DFT results

crystal  space group  case  functional  remark  result
CsH5P2O6  C2/c  hole carriers  r2SCAN with spin–orbit coupling  The holes are so heavy that they may hop rather than move in bands, which the calculation assumes  maximum power factor divided by relaxation time at 300 K 7.3 ×10¹⁰ W/(m K² s); maximum power factor divided by relaxation time at 600 K 10 ×10¹⁰ W/(m K² s); maximum power factor divided by relaxation time at 900 K 11 ×10¹⁰ W/(m K² s)
zinc dicyanamide  Pnma  n-type conduction  r2SCAN with spin–orbit coupling  -  maximum power factor divided by relaxation time at 300 K 12 ×10¹⁰ W/(m K² s); maximum power factor divided by relaxation time at 600 K 23 ×10¹⁰ W/(m K² s); maximum power factor divided by relaxation time at 900 K 28 ×10¹⁰ W/(m K² s)
alpha-zirconium oxide phosphate  -  n-type conduction  HSE06 with spin–orbit coupling  -  maximum power factor divided by relaxation time at 300 K 10 ×10¹⁰ W/(m K² s); maximum power factor divided by relaxation time at 600 K 14 ×10¹⁰ W/(m K² s); maximum power factor divided by relaxation time at 900 K 17 ×10¹⁰ W/(m K² s)
cesium telluride  Pnma  n-type conduction  HSE06 with spin–orbit coupling  -  maximum power factor divided by relaxation time at 300 K 2.1 ×10¹⁰ W/(m K² s); maximum power factor divided by relaxation time at 600 K 6.4 ×10¹⁰ W/(m K² s); maximum power factor divided by relaxation time at 900 K 12 ×10¹⁰ W/(m K² s)
Pd3Ga7  Im-3m  hole carriers  r2SCAN with spin–orbit coupling  The undoped crystal's own electrons and holes change the coefficient by 10 μV/K or more up to 10²¹ per cm³ at 300 K, up to 10²¹ at 600 K and up to 10²¹ at 900 K, and the second set's often at heavier doping and lower temperature too. Those values hang on the overlap, and on giving electrons and holes the same relaxation time. HSE06 gives these bands no gap  maximum power factor divided by relaxation time at 300 K 0.25 ×10¹⁰ W/(m K² s); maximum power factor divided by relaxation time at 600 K 0.50 ×10¹⁰ W/(m K² s); maximum power factor divided by relaxation time at 900 K 1.3 ×10¹⁰ W/(m K² s)
BS2F3  C2/c  n-type conduction  HSE06 with spin–orbit coupling  -  maximum power factor divided by relaxation time at 300 K 16 ×10¹⁰ W/(m K² s); maximum power factor divided by relaxation time at 600 K 28 ×10¹⁰ W/(m K² s); maximum power factor divided by relaxation time at 900 K 34 ×10¹⁰ W/(m K² s)
InAl3Sb4  P-43m  n-type conduction  HSE06 with spin–orbit coupling  -  maximum S²σ/τ at 300 K for abs(S) ≥ 100 μV/K 3.3 ×10¹⁰ W/(m K² s); maximum S²σ/τ at 600 K for abs(S) ≥ 100 μV/K 65 ×10¹⁰ W/(m K² s)
C10H8AgN3O2  P2/c  hole carriers  r2SCAN with spin–orbit coupling  The undoped crystal's own electrons and holes change the coefficient by 10 μV/K or more up to 10¹⁹ per cm³ at 900 K, and the second set's often at heavier doping and lower temperature too. Those values hang on the gap, and on giving electrons and holes the same relaxation time. r2SCAN usually makes a gap too narrow. HSE06 gives these bands a gap of 2.16 eV  maximum power factor divided by relaxation time at 300 K 14 ×10¹⁰ W/(m K² s); maximum power factor divided by relaxation time at 600 K 25 ×10¹⁰ W/(m K² s); maximum power factor divided by relaxation time at 900 K 31 ×10¹⁰ W/(m K² s)
Ca2Ga2GeO7  P21  n-type conduction  r2SCAN with spin–orbit coupling  -  maximum power factor divided by relaxation time at 300 K 2.6 ×10¹⁰ W/(m K² s); maximum power factor divided by relaxation time at 600 K 7.3 ×10¹⁰ W/(m K² s); maximum power factor divided by relaxation time at 900 K 13 ×10¹⁰ W/(m K² s)
calcium nitride hydride  Fd-3m  hole carriers  r2SCAN with spin–orbit coupling  The holes are so heavy that they may hop rather than move in bands, which the calculation assumes  maximum power factor divided by relaxation time at 300 K 14 ×10¹⁰ W/(m K² s); maximum power factor divided by relaxation time at 600 K 19 ×10¹⁰ W/(m K² s); maximum power factor divided by relaxation time at 900 K 20 ×10¹⁰ W/(m K² s)
NaBaBi  P-62m  holes  r2SCAN with spin–orbit coupling  The undoped crystal's own electrons and holes change the coefficient by 10 μV/K or more up to 10¹⁸ per cm³ at 600 K and up to 10¹⁹ at 900 K, and the second set's often at heavier doping and lower temperature too. Those values, of which some even have their sign reversed, hang on the gap, and on giving electrons and holes the same relaxation time. r2SCAN usually makes a gap too narrow. HSE06 gives these bands a gap of 0.47 eV  maximum power factor divided by relaxation time at 300 K 4.9 ×10¹⁰ W/(m K² s); maximum power factor divided by relaxation time at 600 K 11 ×10¹⁰ W/(m K² s); maximum power factor divided by relaxation time at 900 K 17 ×10¹⁰ W/(m K² s)
hafnium triselenide  P21/m  n-type conduction  HSE06 with spin–orbit coupling  -  maximum S²σ/τ at 600 K for abs(S) ≥ 100 μV/K 56 ×10¹⁰ W/(m K² s)
CsAu(NH3)  C2/c  n-type conduction  HSE06 with spin–orbit coupling  -  maximum power factor divided by relaxation time at 300 K 12 ×10¹⁰ W/(m K² s); maximum power factor divided by relaxation time at 600 K 25 ×10¹⁰ W/(m K² s); maximum power factor divided by relaxation time at 900 K 39 ×10¹⁰ W/(m K² s)
BaAl2As2  P21/c  hole carriers  HSE06 with spin–orbit coupling  -  maximum power factor divided by relaxation time at 300 K 9.9 ×10¹⁰ W/(m K² s); maximum power factor divided by relaxation time at 600 K 18 ×10¹⁰ W/(m K² s); maximum power factor divided by relaxation time at 900 K 25 ×10¹⁰ W/(m K² s)
Cu3VTeS3  R3m  holes  HSE06 with spin–orbit coupling  -  maximum S²σ/τ at 300 K for abs(S) ≥ 100 μV/K 2.9 ×10¹⁰ W/(m K² s); maximum S²σ/τ at 600 K for abs(S) ≥ 100 μV/K 19 ×10¹⁰ W/(m K² s)
CaMg3Si4O12  C2  holes  r2SCAN with spin–orbit coupling  -  maximum power factor divided by relaxation time at 300 K 15 ×10¹⁰ W/(m K² s); maximum power factor divided by relaxation time at 600 K 19 ×10¹⁰ W/(m K² s); maximum power factor divided by relaxation time at 900 K 19 ×10¹⁰ W/(m K² s)
Li4Ca2MgSi2N6  C2/m  n-type conduction  r2SCAN with spin–orbit coupling  -  maximum power factor divided by relaxation time at 300 K 12 ×10¹⁰ W/(m K² s); maximum power factor divided by relaxation time at 600 K 34 ×10¹⁰ W/(m K² s); maximum power factor divided by relaxation time at 900 K 56 ×10¹⁰ W/(m K² s)
AgAlTeS  I212121  hole carriers  HSE06 with spin–orbit coupling  -  maximum power factor divided by relaxation time at 300 K 19 ×10¹⁰ W/(m K² s); maximum power factor divided by relaxation time at 600 K 40 ×10¹⁰ W/(m K² s); maximum power factor divided by relaxation time at 900 K 51 ×10¹⁰ W/(m K² s)
MgAl2GeN4  I-42m  electrons  HSE06 with spin–orbit coupling  -  maximum power factor divided by relaxation time at 300 K 9.4 ×10¹⁰ W/(m K² s); maximum power factor divided by relaxation time at 600 K 28 ×10¹⁰ W/(m K² s); maximum power factor divided by relaxation time at 900 K 52 ×10¹⁰ W/(m K² s)
LaPtSbO6  P312  holes  r2SCAN with spin–orbit coupling  The holes are so heavy that they may hop rather than move in bands, which the calculation assumes  maximum power factor divided by relaxation time at 300 K 12 ×10¹⁰ W/(m K² s); maximum power factor divided by relaxation time at 600 K 13 ×10¹⁰ W/(m K² s); maximum power factor divided by relaxation time at 900 K 12 ×10¹⁰ W/(m K² s)
Ag3NbS4  P-43m  hole carriers  HSE06 with spin–orbit coupling  -  maximum power factor divided by relaxation time at 300 K 17 ×10¹⁰ W/(m K² s); maximum power factor divided by relaxation time at 600 K 42 ×10¹⁰ W/(m K² s); maximum power factor divided by relaxation time at 900 K 61 ×10¹⁰ W/(m K² s)
Ba3CaGe2  Ibam  n-type conduction  r2SCAN with spin–orbit coupling  The undoped crystal's own electrons and holes change the coefficient by 10 μV/K or more up to 10¹⁸ per cm³ at 300 K, up to 10¹⁹ at 600 K and up to 10²⁰ at 900 K, and the second set's often at heavier doping and lower temperature too. Those values hang on the gap, and on giving electrons and holes the same relaxation time. r2SCAN usually makes a gap too narrow. HSE06 gives these bands a gap of 0.33 eV  maximum power factor divided by relaxation time at 300 K 3.3 ×10¹⁰ W/(m K² s); maximum power factor divided by relaxation time at 600 K 12 ×10¹⁰ W/(m K² s); maximum power factor divided by relaxation time at 900 K 19 ×10¹⁰ W/(m K² s)
Mg3BiN  Pm-3m  electrons  r2SCAN with spin–orbit coupling  The undoped crystal's own electrons and holes change the coefficient by 10 μV/K or more up to 10¹⁸ per cm³ at 900 K, and the second set's often at heavier doping and lower temperature too. Those values hang on the gap, and on giving electrons and holes the same relaxation time. r2SCAN usually makes a gap too narrow. HSE06 gives these bands a gap of 0.80 eV  maximum power factor divided by relaxation time at 300 K 7.6 ×10¹⁰ W/(m K² s); maximum power factor divided by relaxation time at 600 K 28 ×10¹⁰ W/(m K² s); maximum power factor divided by relaxation time at 900 K 59 ×10¹⁰ W/(m K² s)
ammonium lanthanum sulfate  P21/m  hole carriers  r2SCAN with spin–orbit coupling  The holes are so heavy that they may hop rather than move in bands, which the calculation assumes  maximum power factor divided by relaxation time at 600 K 8.9 ×10¹⁰ W/(m K² s); maximum power factor divided by relaxation time at 900 K 9.5 ×10¹⁰ W/(m K² s)